Simulation summary

crystal & space group & method & remark & result \\
\hline
Cs$_{2}$TaF$_{4}$ & Fmmm, orthorhombic & PET-OMat-S (machine-learned potential) & - & unit cell volume (28 atoms) 606.5 Å³ \\
VPoS$_{2}$ & C2/m, monoclinic & r2SCAN+rVV10 & - & unit cell volume (Z = 8) 749.8 Å³ \\
Ag$_{3}$VO$_{4}$ & C2/c, monoclinic & r2SCAN+rVV10 & - & unit cell volume 450.9 Å³; number of atoms in the cell 32 \\
WRuCoPt & Pmmm, orthorhombic & r2SCAN meta-GGA & - & unit cell volume (Z = 1) 54.98 Å³; volume per atom 13.74 Å³ \\
Ni$_{3}$Pb & P6$_{3}$/mmc, hexagonal & DFT (PBEsol) & - & unit cell volume (Z = 2) 105.3 Å³; volume per atom 13.17 Å³ \\
C9H3Cl2NO2S & C2/c & rVV10 & - & unit cell volume (144 atoms) 1836 Å³; volume per atom 12.75 Å³ \\
FeNi$_{2}$TeO$_{6}$ & R3, rhombohedral & DFT (PBE) & not the ground state & unit cell volume (hexagonal axes, 30 atoms) 329.6 Å³ \\
ZrTi3O8 & P3m1 & PBE+U & - & unit cell volume 320.0 Å³; number of formula units Z 1 \\
CrNi$_{2}$Al & Fm$\bar{3}$m, cubic & DFT (PBEsol) & - & unit cell volume (Z = 4) 186.7 Å³ \\
PbGe$_{3}$Se$_{4}$ & Cm, monoclinic & PET-OMat-S (machine-learned potential) & - & unit cell volume (Z = 2) 413.6 Å³ \\
LaYNi$_{2}$S$_{6}$ & P4/mmm, tetragonal & PET-MAD-S 1.6 (machine-learned potential) & - & unit cell volume 178.8 Å³; number of atoms in the cell 10 \\
2H-BaMnO$_{3}$ & P6$_{3}$/mmc, hexagonal & DFT (PBE) & not the ground state & unit cell volume (10 atoms) 144.2 Å³ \\
Sc$_{7}$As$_{2}$Te$_{2}$ & Imm2, orthorhombic & r2SCAN+rVV10 & - & unit cell volume (22 atoms) 481.1 Å³ \\
NaTaP$_{2}$ & R$\bar{3}$m, rhombohedral & SevenNet-l3i5 (machine-learned potential) & - & unit cell volume (hexagonal axes) 230.5 Å³; number of atoms in the cell 12 \\
Ca2NpF8 & I4/mmm & r2SCAN+U & - & unit cell volume (Z = 2) 328.9 Å³; volume per atom 14.95 Å³ \\
YFe$_{2}$B$_{2}$ & I4/mmm, tetragonal & r2SCAN meta-GGA & - & unit cell volume 119.2 Å³; number of formula units Z 2 \\
TiZrCu$_{2}$ & P4mm, tetragonal & r2SCAN meta-GGA & - & unit cell volume 62.84 Å³; number of formula units Z 1 \\
CaNiSiH & P4/nmm, tetragonal & r2SCAN+rVV10 & - & unit cell volume (8 atoms) 117.2 Å³ \\
Bi$_{2}$S$_{2}$IBr & Pmm2, orthorhombic & r2SCAN+rVV10 & - & unit cell volume 196.3 Å³; number of formula units Z 1 \\
CdHg$_{3}$ZnTe$_{5}$ & Imm2, orthorhombic & HSE06 hybrid DFT & - & unit cell volume (20 atoms) 680.6 Å³ \\
TiWO$_{5}$ & Pmn2$_{1}$, orthorhombic & MACE-MPA-0 (machine-learned potential) & - & unit cell volume 192.0 Å³; number of atoms in the cell 14 \\
Ga$_{3}$AsN$_{2}$ & P3m1, trigonal & optPBE-vdW & - & unit cell volume 92.79 Å³; number of atoms in the cell 6 \\
BaHfAu$_{8}$Sb$_{4}$ & C2/m, monoclinic & DFT (PBE) & - & unit cell volume (Z = 2) 647.0 Å³ \\
Sr3Se2Te & P-3m1 & DFT-LDA & - & unit cell volume 183.6 Å³; number of atoms in the cell 6; volume per atom 30.60 Å³ \\
CaMgSe$_{2}$ & P$\bar{4}$m2, tetragonal & DFT (PBEsol) & - & unit cell volume (4 atoms) 120.4 Å³; volume per atom 30.11 Å³ \\
HfNbIn & I4mm, tetragonal & PET-OMAD-S (machine-learned potential) & - & unit cell volume (6 atoms) 120.1 Å³ \\
Ti$_{4}$AlGeN$_{2}$ & P$\bar{6}$m2, hexagonal & DFT (PBEsol) & - & unit cell volume (Z = 1) 101.3 Å³; volume per atom 12.66 Å³ \\
VNi & P2/m & DFT (PBEsol) & - & unit cell volume (Z = 3) 68.70 Å³ \\
ScSn2VO6 & P4/mmm & DFT (PBE) & - & unit cell volume 126.2 Å³; number of atoms in the cell 10; volume per atom 12.62 Å³ \\
orthorhombic PtSi & Pnma & PET-OMat-S (machine-learned potential) & - & unit cell volume 122.5 Å³; number of formula units Z 4 \\
YCo2Si2 & I4/mmm & r2SCAN meta-GGA & - & unit cell volume 144.3 Å³; number of atoms in the cell 10 \\
LiZn$_{2}$GaO$_{4}$ & Pmn2$_{1}$, orthorhombic & r2SCAN meta-GGA & - & unit cell volume 180.5 Å³; number of formula units Z 2 \\